Q: What does r2SCAN with HSE06 band edges give for the point defect V<sub>Zn</sub> in tetragonal calcium zinc nitride (Ca<sub>2</sub>ZnN<sub>2</sub>) (I4/mmm) (under the most favorable growth conditions for the defect)?
A: The formation energy with Fermi level at valence band top (charge +4) is 0.32 eV, the formation energy with Fermi level at valence band top (charge +3) is -0.09 eV, the formation energy with Fermi level at valence band top (charge +2) is -0.02 eV, the formation energy with Fermi level at valence band top (charge +1) is 1.13 eV, the formation energy with Fermi level at valence band top (charge -1) is 3.79 eV and the formation energy with Fermi level at valence band top (charge -2) is 5.00 eV.

Q: What does r2SCAN with HSE06 band edges give for the point defect Cl<sub>O</sub> in rhombohedral rubidium samarium oxide (RbSmO<sub>2</sub>) (R-3m) (under the most favorable growth conditions for the defect) (remark: further charges may be stable)?
A: The formation energy with Fermi level at valence band top (charge 0) is 3.78 eV.

Task: estimate the r2SCAN+rVV10 with HSE06 band edges result for the point defect Mo<sub>Nb</sub> in cubic gold niobium telluride (Au<sub>3</sub>NbTe<sub>4</sub>) (P-43m) (under the most favorable growth conditions for the defect).
Answer: formation energy with Fermi level at valence band top (charge +1) 0.70 eV, formation energy with Fermi level at valence band top (charge 0) 1.43 eV, formation energy with Fermi level at valence band top (charge -1) 2.54 eV and formation energy with Fermi level at valence band top (charge -2) 4.30 eV

Q: What does r2SCAN with HSE06 band edges give for the point defect Al<sub>Si</sub> in monoclinic Bi<sub>2</sub>Si<sub>2</sub>O<sub>7</sub> (C2/m) (under the most favorable growth conditions for the defect) (remark: further charges may be stable)?
A: The formation energy with Fermi level at valence band top (charge +1) is 1.98 eV and the formation energy with Fermi level at valence band top (charge -1) is 1.70 eV.

Q: What does r2SCAN+rVV10 with HSE06 band edges give for the point defect F<sub>S</sub> in orthorhombic rubidium platinum sulfide (Rb<sub>2</sub>Pt<sub>3</sub>S<sub>4</sub>) (Fmmm) (under the most favorable growth conditions for the defect)?
A: The formation energy with Fermi level at valence band top (charge +1) is 1.84 eV, the formation energy with Fermi level at valence band top (charge -1) is 3.84 eV and the formation energy with Fermi level at valence band top (charge -2) is 6.22 eV.

Q: What does r2SCAN with HSE06 band edges give for the point defect V<sub>Ge</sub> in monoclinic Al<sub>4</sub>GeO<sub>8</sub> (C2/m) (under the most favorable growth conditions for the defect) (remark: further charges may be stable)?
A: The formation energy with Fermi level at valence band top (charge -4) is 20.29 eV.

Q: What does r2SCAN with HSE06 band edges give for the point defect Cl<sub>O</sub> in trigonal ordered Mg<sub>0.2</sub>Zn<sub>0.8</sub>O (P3m1) (1b position, (x, y, z) = (1/3, 2/3, 0.82), growth chemical potentials giving the defect its lowest E<sub>form</sub>) (remark: further charges may be stable)?
A: The formation energy with Fermi level at valence band top (charge +1) is -1.66 eV.

Q: What does r2SCAN with HSE06 band edges give for the point defect B<sub>O</sub> in cubic Dy<sub>2</sub>O<sub>3</sub> (under the most favorable growth conditions for the defect) (remark: further charges may be stable)?
A: The formation energy with Fermi level at valence band top (charge +3) is -7.79 eV, the formation energy with Fermi level at valence band top (charge +2) is -4.33 eV, the formation energy with Fermi level at valence band top (charge +1) is -0.04 eV, the formation energy with Fermi level at valence band top (charge 0) is 3.81 eV, the formation energy with Fermi level at valence band top (charge -1) is 8.18 eV and the formation energy with Fermi level at valence band top (charge -2) is 13.38 eV.

Task: estimate the r2SCAN with HSE06 band edges result for the point defect Si<sub>Al</sub> in monoclinic barium scandium aluminum oxide (Ba<sub>6</sub>Sc<sub>2</sub>Al<sub>4</sub>O<sub>15</sub>) (P2/c) (at (0.22, 0.26, 0.77), Wyckoff 4g, synthesis conditions most conducive to this defect).
Answer: formation energy with Fermi level at valence band top (charge +1) -3.42 eV

Task: estimate the r2SCAN with HSE06 band edges result for the point defect V<sub>Se</sub> in tetragonal BaCuSeF (P4/nmm) (under the most favorable growth conditions for the defect).
Answer: formation energy with Fermi level at valence band top (charge +2) 1.25 eV, formation energy with Fermi level at valence band top (charge +1) 2.29 eV, formation energy with Fermi level at valence band top (charge 0) 2.38 eV, formation energy with Fermi level at valence band top (charge -1) 4.33 eV and formation energy with Fermi level at valence band top (charge -2) 6.47 eV

Task: estimate the r2SCAN with HSE06 band edges result for the point defect Al<sub>Si</sub> in monoclinic Cd<sub>2</sub>Si<sub>2</sub>AsP<sub>3</sub> (C2) (under the most favorable growth conditions for the defect).
Answer: formation energy with Fermi level at valence band top (charge 0) 1.20 eV and formation energy with Fermi level at valence band top (charge -1) 1.23 eV

Task: estimate the r2SCAN+rVV10 with HSE06 band edges result for the point defect I<sub>Te</sub> in rhombohedral yttrium telluride (Y<sub>2</sub>Te<sub>3</sub>) (R-3m) (Wyckoff position 6c at (0, 0, 0.22), growth conditions giving the defect its lowest formation energy) (remark: further charges may be stable).
Answer: formation energy with Fermi level at valence band top (charge +1) -0.50 eV and formation energy with Fermi level at valence band top (charge 0) 0.98 eV

Task: estimate the r2SCAN with HSE06 band edges result for N on Te's site in LaCuTeS (P21/c) (in the growth that favours it most).
Answer: formation energy with Fermi level at valence band top (charge +1) 4.11 eV, formation energy with Fermi level at valence band top (charge 0) 3.66 eV and formation energy with Fermi level at valence band top (charge -1) 3.68 eV

Q: What does r2SCAN with HSE06 band edges give for fluorine-site oxygen in rhombohedral RbNa2TmF6 (R3) (site 9b at 0.01 0.34 0.13, in the growth that favours it most)?
A: The formation energy with Fermi level at valence band top (charge +2) is -0.90 eV, the formation energy with Fermi level at valence band top (charge +1) is 0.05 eV, the formation energy with Fermi level at valence band top (charge 0) is 1.76 eV and the formation energy with Fermi level at valence band top (charge -1) is 6.53 eV.

Task: estimate the r2SCAN with HSE06 band edges result for the point defect V<sub>Ge</sub> in tetragonal Ca<sub>4</sub>GeP<sub>4</sub> (P4<sub>2</sub>/nmc) (under the most favorable growth conditions for the defect) (remark: further charges may be stable).
Answer: formation energy with Fermi level at valence band top (charge -3) 4.65 eV and formation energy with Fermi level at valence band top (charge -4) 5.34 eV

Q: What does r2SCAN with HSE06 band edges give for P on N's site in cubic Hf3N4 (I-43d) (in equilibrium with the phases into which the crystal would decompose)?
A: The formation energy with Fermi level at valence band top (charge +2) is 5.09 eV, the formation energy with Fermi level at valence band top (charge +1) is 6.21 eV and the formation energy with Fermi level at valence band top (charge 0) is 6.09 eV.

Task: estimate the r2SCAN with HSE06 band edges result for the point defect C<sub>O</sub> in monoclinic lithium hafnium oxide (Li<sub>2</sub>HfO<sub>3</sub>) (C2/c) (8f position, fractional coordinates 0.23, 0.42, 0.51, synthesis conditions most favouring the defect) (remark: further charges may be stable).
Answer: formation energy with Fermi level at valence band top (charge +4) -6.60 eV, formation energy with Fermi level at valence band top (charge +3) -3.77 eV, formation energy with Fermi level at valence band top (charge +2) -1.14 eV, formation energy with Fermi level at valence band top (charge +1) 2.28 eV, formation energy with Fermi level at valence band top (charge 0) 4.38 eV and formation energy with Fermi level at valence band top (charge -1) 7.73 eV

Task: estimate the r2SCAN with HSE06 band edges result for the point defect O<sub>N</sub> in rhombohedral Sr<sub>2</sub>O(CN<sub>2</sub>) (R-3m) (under the most favorable growth conditions for the defect).
Answer: formation energy with Fermi level at valence band top (charge +1) -0.90 eV, formation energy with Fermi level at valence band top (charge 0) 2.42 eV, formation energy with Fermi level at valence band top (charge -1) 5.10 eV, formation energy with Fermi level at valence band top (charge -2) 9.87 eV and formation energy with Fermi level at valence band top (charge -3) 15.03 eV

Q: What does r2SCAN with HSE06 band edges give for the point defect N<sub>i</sub> in orthorhombic Si<sub>2</sub>(CN<sub>2</sub>)N<sub>2</sub> (Aea2) (reservoirs: phases into which the host would decompose)?
A: The formation energy with Fermi level at valence band top (charge +1) is 2.75 eV, the formation energy with Fermi level at valence band top (charge 0) is 4.33 eV, the formation energy with Fermi level at valence band top (charge -1) is 6.64 eV, the formation energy with Fermi level at valence band top (charge -2) is 10.07 eV and the formation energy with Fermi level at valence band top (charge -3) is 14.77 eV.

Task: estimate the r2SCAN+rVV10 with HSE06 band edges result for Sn vacancy in SnB2O3F2 (P31m) (in the growth that favours it most) (remark: further charges may be stable).
Answer: formation energy with Fermi level at valence band top (charge -1) 4.18 eV and formation energy with Fermi level at valence band top (charge -2) 5.34 eV

Q: What does r2SCAN+rVV10 with HSE06 band edges give for the point defect V<sub>As</sub> in chalcopyrite-ordered In<sub>0.5</sub>Ga<sub>0.5</sub>As (under the most favorable growth conditions for the defect) (remark: further charges may be stable)?
A: The formation energy with Fermi level at valence band top (charge +3) is 2.06 eV, the formation energy with Fermi level at valence band top (charge +1) is 1.47 eV, the formation energy with Fermi level at valence band top (charge -1) is 3.12 eV, the formation energy with Fermi level at valence band top (charge -2) is 4.32 eV and the formation energy with Fermi level at valence band top (charge -3) is 5.75 eV.

Task: estimate the r2SCAN with HSE06 band edges result for the point defect N<sub>O</sub> in orthorhombic scandium molybdenum oxide (Sc<sub>2</sub>Mo<sub>3</sub>O<sub>12</sub>) (Pbcn) (8d site (0.03, 0.32, 0.42), growth conditions most favorable to the defect).
Answer: formation energy with Fermi level at valence band top (charge 0) 3.69 eV and formation energy with Fermi level at valence band top (charge -1) 6.09 eV

Task: estimate the r2SCAN+rVV10 with HSE06 band edges result for Cu-site vanadium in chalcopyrite CuAlTe<sub>2</sub> (under the most favorable growth conditions for the defect).
Answer: formation energy with Fermi level at valence band top (charge +2) 0.66 eV, formation energy with Fermi level at valence band top (charge +1) 0.76 eV, formation energy with Fermi level at valence band top (charge 0) 2.00 eV, formation energy with Fermi level at valence band top (charge -1) 3.96 eV, formation energy with Fermi level at valence band top (charge -3) 8.14 eV and formation energy with Fermi level at valence band top (charge -4) 10.81 eV

Task: estimate the r2SCAN with HSE06 band edges result for the point defect Mg<sub>Al</sub> in beta-Al<sub>2</sub>TiO<sub>5</sub> (under the most favorable growth conditions for the defect).
Answer: formation energy with Fermi level at valence band top (charge +2) 1.76 eV, formation energy with Fermi level at valence band top (charge 0) 1.91 eV and formation energy with Fermi level at valence band top (charge -1) 3.10 eV